Q: What does scattering in proportion to the density of states in r²SCAN give for GaAlO3 in R-3 (temperature: 300, doping: 20)?
A: The n-type Seebeck coefficient S (n = 10²⁰ cm⁻³, T = 300 K, scattering rate ∝ DOS) is -29 μV/K and the Seebeck coefficient at 300 K and a hole concentration of 10²⁰ cm⁻³ (scattering rate proportional to the DOS) is 282 μV/K.